{"formula": "tetragonal Rh4W", "sg": "I4/m", "xc": "DFT-PBEsol", "unit cell volume [Å³]": 139.7, "number of atoms in the cell": 10}
{"formula": "monoclinic Ti7CrS24", "sg": "Cm", "xc": "r2SCAN+rVV10", "unit cell volume (64 atoms) [Å³]": 1191}